crystal	symmetry	theory	average volume per atom [Å³/atom]
CdGe₃La₂	No. 69	r2SCAN	24.6
normal spinel Mg₂O₄Sn	-	HSE06	11.2